Formula  Space group  Functional  States at the Fermi level [per eV per atom]
V4Mn2Zn3C3  C2/c  DFT-r2SCAN  0.52
PrCuIn  No. 189  DFT-r2SCAN  0.61
BaLaRh4  No. 216  DFT-r2SCAN  0.74
Sc3Ir2Si4  No. 62  DFT-r2SCAN  0.38
CuZnGa  No. 216  DFT-r2SCAN  0.31
Ru4PtGa5  No. 123  DFT-r2SCAN  0.63
Sr5InAl8  R-3m  DFT-r2SCAN  0.49
Nb12ZnSn3  No. 47  DFT-r2SCAN  1.44
LaNiRhGaP  No. 129  DFT-r2SCAN  0.78
In7SnBi5  Cm  r2SCAN+rVV10  0.44
Sr2PdIn2  No. 12  DFT-r2SCAN  0.53
TaSiSe  P4/nmm  r2SCAN+rVV10  0.36
Sc5Cu4Au  No. 123  DFT-r2SCAN  0.62
SrIrAs  No. 109  DFT-r2SCAN  0.48
LaYB12  No. 123  DFT-r2SCAN  0.11
YRhGa3Ge  No. 107  DFT-r2SCAN  0.25
BaIr2GaGe  No. 107  DFT-r2SCAN  0.35
YMoGe  No. 62  DFT-r2SCAN  0.44
Sr2CuIn7  P-4m2  DFT-r2SCAN  0.26
Pd4Cu3Au  Pmma  DFT-r2SCAN  0.52
ordered Mg2.5Zn2.5Rh  No. 12  DFT-r2SCAN  0.40
Zr2Pd9Sb  P4/mmm  DFT-r2SCAN  0.30
Ta4SiSb2  No. 140  DFT-r2SCAN  0.59
LaY3Mg6  No. 11  DFT-r2SCAN  0.79